PBE predicts that BN2Sc in R-3m, no. 166 has a unit cell volume (hexagonal axes, Z = 3) of 101.9 Å³.
r2SCAN gives CuInS2 in P63/mmc a unit cell volume of 182.2 Å³ and a number of atoms in the cell of 8.
PBE+D3(BJ) predicts that GeSSe in P-3m1, no. 164 has a unit cell volume (6 atoms) of 124.7 Å³.
r2SCAN+rVV10 gives Au2ZrCl6 in I4/m a unit cell volume of 499.3 Å³, a number of atoms in the cell of 18 and a volume per atom of 27.74 Å³.
GFN1-xTB (tight binding) gives CGe2Si3 in P3m1, no. 156 a unit-cell volume (6 atoms) of 113.3 Å³.
PBEsol gives Pb2SSe in R-3m a unit cell volume (hexagonal axes, 12 atoms) of 323.5 Å³.
r2SCAN+rVV10 predicts that Ca3Al3N5 in P-1 has a cell volume V (22 atoms) of 287.5 Å³.
HISS predicts that NbPtZn in P-6m2, no. 187 has a unit cell volume (3 atoms) of 45.56 Å³.
MACE-MPA-0 (machine-learned potential) predicts that Hf3O8Zr in I-42m, no. 121 has a cell volume of 273.7 Å³, a number of formula units Z of 2 and a volume per atom of 11.41 Å³.
r2SCAN+D4 predicts that Cl6O2S2 in P21/c, no. 14 has a unit cell volume (20 atoms) of 523.2 Å³ and a volume per atom of 26.16 Å³.
PBEsol predicts that AgAl2CuTe4 in I-42m, no. 121 has a volume of the unit cell (16 atoms) of 453.6 Å³.
PBEsol gives wurtzite gallium(III) phosphide a unit cell volume (4 atoms) of 80.38 Å³ and a volume per atom of 20.09 Å³.
PBE gives alpha-I3InO9 a unit cell volume of 446.3 Å³ and a number of formula units Z of 2.
LDA gives Cd2SSe2Sn in P3m1, no. 156 a volume of the conventional unit cell of 132.9 Å³ and a number of formula units Z of 1.
r2SCAN gives Cl4Lu2O in P42/n, no. 86 a volume of the unit cell (28 atoms) of 625.5 Å³.
r2SCAN predicts that PdCd2 in P-3m1 has a unit cell volume of 56.14 Å³ and a number of atoms in the cell of 3.
SevenNet-0 (machine-learned potential) predicts that O6ScTi2Y in P3m1, no. 156 has a cell volume (10 atoms) of 113.9 Å³.
r2SCAN gives Bi5I2La10 in Cm, no. 8 a unit cell volume of 1135 Å³, a number of formula units Z of 2 and a volume per atom of 33.39 Å³.
r2SCAN predicts that BiIn2Pd8 in P4/mmm, no. 123 has a unit cell volume (Z = 1) of 189.2 Å³ and a volume per atom of 17.20 Å³.
PET-OMat-S+D3(BJ) (machine-learned potential) gives AlN2Y in I41/amd, no. 141 a unit cell volume of 187.1 Å³ and a number of formula units Z of 4.
r2SCAN predicts that Ba3HfO5 in C2, no. 5 has a unit cell volume of 644.8 Å³, a number of formula units Z of 4 and a volume per atom of 17.91 Å³.
SevenNet-0 (machine-learned potential) gives GaInN2 in Pmc21, no. 26 a unit-cell volume of 110.1 Å³, a number of atoms in the cell of 8 and a volume per atom of 13.76 Å³.
HSE06 gives Cd8S5Se2Te in P3m1, no. 156 a conventional cell volume of 440.1 Å³ and a number of formula units Z of 1.
optB88-vdW gives Ga5Sb2P2As in P1 a volume of the conventional unit cell of 251.5 Å³ and a number of formula units Z of 1.